Calculated properties

[PET-OMat-S (machine-learned potential)] CaFeGe2Rh [No. 119]: heat of formation = -0.54 eV/atom
[r²SCAN+rVV10 with HSE06 band edges] cubic LaNi2(111)/wolframite NiWO4(010) Schottky contact (remark: this method failed a lab check: a barrier's change between two metals on one substrate): Schottky barrier Φn = 0.67 eV, Schottky barrier Φp = 3.21 eV
[rVV10] Ta2Sn2S7Se [P3m1], +1.5% shear strain between [11-20] and [1-100]: DOS within ~0.4 eV of EF = 0.347 states/eV per atom, strain energy = 0.710 meV/atom, shearing stress (τ) = 0.704 GPa
[r²SCAN+rVV10] Bi3Co [No. 14]: Co–Co nearest-neighbor distance = 2.59 Å, nearest-neighbour bond length d(Co–Bi) = 2.66 Å